Calculated properties

With HSE, we obtain for the cadmium tin phosphide (100)/magnesium germanium phosphide (001) heterojunction (remark: not checked against measurements) a hole barrier from CdSnP2 into MgGeP2 of 0.27 eV and an electron barrier from MgGeP2 into CdSnP2 of -0.61 eV.
With r²SCAN+rVV10 with HSE06 band edges, we obtain for the KNdS2(10-14)/silicon(110) heterojunction, lattice match 2 (remark: 4f levels left out) a hole barrier from KNdS2 into Si of -1.89 eV and an electron barrier from Si into KNdS2 of 0.0703 eV.
Calculations on the cuprous oxide (110)/zinc orthostannate (010) [spinel (110)] heterojunction with r²SCAN+rVV10 with HSE06 band edges yield a hole barrier from Cu2O into Zn2SnO4 of 1.14 eV and an electron barrier from Zn2SnO4 into Cu2O of 0.271 eV.
Calculations on the potassium oxide (111)/magnesium selenide (100) heterojunction with r²SCAN+rVV10 with HSE06 band edges yield a hole barrier from K2O into MgSe of 1.75 eV and an electron barrier from MgSe into K2O of 2.43 eV.